Calculated properties

r2SCAN+rVV10 run on CuKTeBr6 (space group C2, no. 5) finished: me* = 2.50 mₑ
MS0 run on InSe (space group I4/mmm, no. 139) finished: ΔHf = -0.44 eV per atom [experiment: InSe (phase not stated): formation enthalpy -118 kJ/mol (powder, 298.15 K, uncertainty 13 kJ/mol, auxiliary data not documented, oxygen combustion calorimetry)]
r2SCAN+U+rVV10 run on CoLaCsCl6 (space group C2, no. 5) finished: Vzz(Cs) = -5.24 ×10²¹ V/m², EFG asymmetry parameter η at the Cs site = 0.04, magnitude of e²qQ/h at the Cs site = 0.435 MHz, highest Cs NQR frequency = 0.093 MHz, Vzz(La) = 5.84 ×10²¹ V/m², EFG asymmetry parameter η at the La site = 0.25
PBEsol run on CuBaB2O5 (space group C2, no. 5) finished: ΔHf = -2.23 eV per atom
r2SCAN+rVV10 run on KSe2Br4 (space group P1, no. 1) finished: E_hull = 70 meV/atom, cohesive energy (E_coh) = 2.36 eV per atom, ρ = 3.64 g/cm3
rVV10 run on GaAlIn2O6 (space group Cm, no. 8) finished: V/N = 12.8 Å³ per atom
r²SCAN run on Zn3PdTi2 (space group Fmmm, no. 69) (remark: metallic, and in good metals electrons carry most of the heat) finished: bulk modulus divided by modulus of rigidity = 2.69, P-wave velocity VP = 4.95 km/s, vt = 2.47 km/s, mean sound velocity vm = 2.77 km/s, TD = 336 K, theoretical minimum κL = 0.91 W/(m K)
r²SCAN run on UCoGe (space group Pnma) finished: uranium 6d occupation number per atom = 2.9, mean energy of the filled uranium 6d states measured from the Fermi level = -2.99 eV, uranium 5f occupation number per atom = 2.9, mean energy of the filled uranium 5f states measured from the Fermi level = -0.88 eV, cobalt 3d occupation number per atom = 7.7, mean energy of the filled cobalt 3d states measured from the Fermi level = -2.13 eV
r²SCAN run on AuV2Ti (space group P4_2/mmc, no. 131) finished: magnitude of the V spin magnetic moment with spin-orbit coupling = 1.40 Bohr magnetons
EAM (force field) run on Al3Ag (space group P2/c, no. 13) finished: V/N = 16.7 Å³ per atom
r²SCAN run on Zn5Ag3Sr2 (space group P-4m2, no. 115) finished: ΔHf = -0.20 eV per atom
r2SCAN+rVV10 and r2SCAN run on In2TeS5 (space group P1) (remark: signs depend on the cell's orientation) finished: piezoelectric coefficient e11 = 0.73 C m⁻², piezoelectric coefficient e12 = -0.14 C m⁻², piezoelectric coefficient e13 = 0.51 C m⁻², piezoelectric coefficient e14 = 0.02 C m⁻², piezoelectric coefficient e15 = -0.19 C m⁻², piezoelectric coefficient e16 = -0.10 C m⁻²
r2SCAN with HSE06 band edges run on NbDySr2O6 (space group P2_1/c, no. 14), substitutional N on the O site, Wyckoff position 4e (0.35, 0.23, 0.05), at the chemical potential limit most favorable to the defect finished: E_form (EF at midgap) = 1.81 eV
r2SCAN+rVV10 run on C24H16N2 (space group Cm, no. 8) finished: K0 = 14 GPa
HISS run on CdB2ZrS3O3 (space group P1, no. 1) finished: min. optical phonon freq. at Γ (imag. as negative) = 69.02 cm-1
r²SCAN run on InNi4Yb7Ge12 (space group P4/m, no. 83) finished: saturation magnetization = 0.007 T, degree of spin polarisation at the Fermi energy = -8 %